{"formula": "Al10WNb", "sg": "P312, trigonal", "xc": "PET-OMat-S (machine-learned potential)", "cell volume (Z = 1) [Å³]": 190.0}
{"formula": "Be8Fe4Zr", "sg": "I4/mmm, tetragonal", "xc": "DFT-r2SCAN", "cell volume (Z = 2) [Å³]": 259.0}
{"formula": "Ag2CuAsS4", "sg": "I-4", "xc": "DFT-r2SCAN", "cell volume [Å³]": 335.7, "number of atoms in the cell": 16}
{"formula": "AlGa3As2P2", "sg": "Pmm2, orthorhombic", "xc": "SCAN+rVV10", "cell volume [Å³]": 171.1, "number of atoms in the cell": 8}
{"formula": "Au2Na4PSb", "sg": "Amm2, orthorhombic", "xc": "DFT (LDA)", "cell volume (16 atoms) [Å³]": 352.4}
{"formula": "RuAl", "sg": "R-3m, rhombohedral", "xc": "PET-OMat-S (machine-learned potential)", "cell volume (hexagonal axes, Z = 3) [Å³]": 85.15}
{"formula": "MoNbV2C3", "sg": "R3m, rhombohedral", "xc": "DFT-HSE06", "cell volume (hexagonal axes) [Å³]": 222.3, "number of atoms in the cell": 21}
{"formula": "V2TiC2", "sg": "R-3m, rhombohedral", "xc": "DFT-r2SCAN", "cell volume (hexagonal axes, Z = 3) [Å³]": 158.6}
{"formula": "SnSr2O4", "sg": "P21/c, monoclinic", "xc": "SevenNet-0 (machine-learned potential)", "cell volume (Z = 4) [Å³]": 480.1}
{"formula": "Ca2WO5", "sg": "C2", "xc": "MACE-MPA-0 (machine-learned potential)", "cell volume [Å³]": 248.5, "number of atoms in the cell": 16, "volume per atom [Å³]": 15.53}
{"formula": "BaSrCuAsO", "sg": "P-1", "xc": "DFT-r2SCAN", "cell volume [Å³]": 459.0, "number of atoms in the cell": 20}
{"formula": "huntite-type YGa3B4O12", "xc": "DFT-r2SCAN", "cell volume (hexagonal axes, 60 atoms) [Å³]": 574.8}
{"formula": "Ti3HfBa4O12", "sg": "Cm, monoclinic", "xc": "r2SCANh", "cell volume [Å³]": 535.2, "number of atoms in the cell": 40, "volume per atom [Å³]": 13.38}
{"formula": "ZnCd2MgTe4", "sg": "P-42m, tetragonal", "xc": "GAM", "cell volume [Å³]": 287.5, "number of formula units Z": 1}
{"formula": "Sb4Te2S", "sg": "R-3m, rhombohedral", "xc": "r2SCAN+rVV10", "cell volume (hexagonal axes) [Å³]": 638.8, "number of formula units Z": 3, "volume per atom [Å³]": 30.42}
{"formula": "alpha-GaAsO4", "sg": "P3121, trigonal", "xc": "DFT-HSE06", "cell volume [Å³]": 257.8, "number of atoms in the cell": 18}
{"formula": "Mn6O7F5", "sg": "Amm2", "xc": "r2SCAN+U", "cell volume [Å³]": 380.9, "number of formula units Z": 2}
{"formula": "fluorite HfO2", "xc": "DFT-PBEsol", "cell volume [Å³]": 126.5, "number of atoms in the cell": 12, "volume per atom [Å³]": 10.54}
{"formula": "Al2In3As4Sb", "sg": "Imm2, orthorhombic", "xc": "DFT-PBEsol", "cell volume [Å³]": 542.0, "number of atoms in the cell": 20}
{"formula": "rock-salt KCl", "sg": "Fm-3m", "xc": "DFT-PBE", "cell volume (8 atoms) [Å³]": 260.7}
{"formula": "Li6NBr3", "sg": "I4/m, tetragonal", "xc": "PET-OMat-S (machine-learned potential)", "cell volume [Å³]": 360.3, "number of atoms in the cell": 20}
{"formula": "SnCoCa", "sg": "P4/nmm, tetragonal", "xc": "DFT-HSE06", "cell volume (6 atoms) [Å³]": 144.4}
{"formula": "BeCoW", "sg": "Cmcm, orthorhombic", "xc": "DFT-r2SCAN", "cell volume (Z = 8) [Å³]": 270.0}
{"formula": "InAu2Ag6", "sg": "Immm, orthorhombic", "xc": "MACE-MPA-0 (machine-learned potential)", "cell volume (Z = 2) [Å³]": 331.1, "volume per atom [Å³]": 18.40}
{"formula": "Ca4O2F6", "sg": "P63/mmc, hexagonal", "xc": "r2SCAN+rVV10", "cell volume [Å³]": 321.1, "number of atoms in the cell": 24}
{"formula": "Sn7STe6", "sg": "C2/m, monoclinic", "xc": "DFT-PBEsol", "cell volume [Å³]": 837.3, "number of formula units Z": 2}
{"formula": "BiMg2O4", "sg": "P2221", "xc": "DFT-r2SCAN", "cell volume (28 atoms) [Å³]": 355.9}
{"formula": "Cs3TaO8", "sg": "I-42m, tetragonal", "xc": "DFT-r2SCAN", "cell volume [Å³]": 458.4, "number of atoms in the cell": 24}
{"formula": "Al5PBi2Sb2", "sg": "R3m, rhombohedral", "xc": "DFT (LDA)", "cell volume (hexagonal axes, 30 atoms) [Å³]": 840.2}
{"formula": "SnFe2Y6", "sg": "Immm, orthorhombic", "xc": "DFT-r2SCAN", "cell volume [Å³]": 952.9, "number of formula units Z": 4}
{"formula": "Al7PSb6", "sg": "I-4m2, tetragonal", "xc": "N12", "cell volume (28 atoms) [Å³]": 760.6}
{"formula": "PbNiRhPrSb", "sg": "P4/nmm, tetragonal", "xc": "DFT-PBEsol", "cell volume [Å³]": 204.2, "number of atoms in the cell": 10}